Crystal  Space group  Functional  Remark  Alloy formation enthalpy from the I4/m parent compounds Ba2IrCuO6 and Ba2IrCuS6 [meV/atom]
CuIrBa2S5O  Cm  N12  doubtful: it includes the strain energy of another functional's geometry  72.92